Calculated properties

[HSE06 hybrid DFT] CaSnO3 (space group R-3): volume of the conventional unit cell (hexagonal axes) = 400.5 Å³, number of formula units Z = 6
[HSE06 hybrid DFT] rock-salt LaP (space group Fm-3m, no. 225): volume of the conventional unit cell (Z = 4) = 221.8 Å³
[HSE06 hybrid DFT] Lu4V3IrB16 (space group Pm): volume of the conventional unit cell (24 atoms) = 234.5 Å³
[PBE+D3] type-I clathrate Ba4Au3Ge20: cell volume = 1270 Å³, number of atoms in the cell = 54
[PET-OMat-S (machine-learned potential)] TiTaGeSi3 (space group C2): unit-cell volume = 178.7 Å³, number of atoms in the cell = 12
[PET-OMAD-S (machine-learned potential)] Si2CGe (space group P-4m2, no. 115): unit cell volume = 59.91 Å³, number of atoms in the cell = 4, volume per atom = 14.98 Å³
[TM] Mo2IrNi (space group Pmmm, no. 47): unit cell volume = 55.42 Å³, number of atoms in the cell = 4
[PET-OMat-S (machine-learned potential)] LaInTe (space group P4/nmm, no. 129): unit cell volume = 188.7 Å³, number of atoms in the cell = 6
[r2SCAN+rVV10] Sr4Ni3P (space group Pmm2, no. 25): cell volume V (Z = 1) = 202.4 Å³
[revTPSS] AuTeI (space group P2_1/c, no. 14): unit-cell volume = 419.0 Å³, number of formula units Z = 4
[r2SCAN+rVV10] Ca3TlBi2 (space group Immm, no. 71): unit cell volume = 374.4 Å³, number of formula units Z = 2
[r2SCAN meta-GGA] PtPd4Bi (space group C2/m, no. 12): unit cell volume = 197.4 Å³, number of atoms in the cell = 12
[r2SCAN+rVV10] LiBeSb (space group P63mc): volume of the unit cell = 201.5 Å³, number of formula units Z = 4
[DFT (PBE)] CsLiF2 (space group Fd-3m, no. 227): volume of the unit cell = 600.3 Å³, number of formula units Z = 8
[r2SCAN meta-GGA] SiTeS (space group C2/m, no. 12): unit cell volume = 394.0 Å³, number of atoms in the cell = 12
[optPBE-vdW] TiZrS3Se (space group Pm, no. 6): volume of the unit cell = 135.9 Å³, number of formula units Z = 1
[DFT-LDA] Mo4RhPt (space group F-43m, no. 216): cell volume V (Z = 4) = 362.1 Å³, volume per atom = 15.09 Å³
[DFT (PBEsol)] Na2ZnSiTe4 (space group I-4, no. 82): conventional cell volume = 508.7 Å³, number of atoms in the cell = 16, volume per atom = 31.79 Å³
[r2SCAN+rVV10] Ge3(PO4)Cl3 (space group R3, no. 146): cell volume V (hexagonal axes, Z = 3) = 686.7 Å³
[r2SCAN meta-GGA] Ir5CoAl4 (space group P4/mmm, no. 123) (remark: doubtful: the cell isn't fully relaxed): cell volume (Z = 1) = 133.6 Å³
[WC] Mg3Zn2Sn (space group P4/mmm, no. 123): cell volume (Z = 1) = 115.8 Å³
[optB86b-vdW] inverse spinel MgFe2O4 (space group Imma, no. 74): volume of the conventional unit cell = 289.8 Å³, number of atoms in the cell = 28
[rVV10] C10H10Cl4N2Pt (space group C2/m, no. 12): unit cell volume = 626.7 Å³, number of formula units Z = 2, volume per atom = 11.61 Å³
[PET-OMAD-S (machine-learned potential)] HgZn3Te4 (space group P-43m): conventional cell volume = 236.5 Å³, number of formula units Z = 1